First-principles data

formula  symmetry  theory  calculated band gap in one spin channel [eV]
GaMn₅S₈  F4̄3m  HSE06  1.34
AmOBr₃  C2/m  HSE06  4.55
UFe₂Tl₂Se₄  C2/m  HSE06  1.95
Ca2FeO4  I41/acd  HSE06  2.26
Fe₅Mn₃Ca₅Sr₃O₂₄  P1  HSE06  2.07
CsK₂C₂O₆  C2/m  HSE06  6.02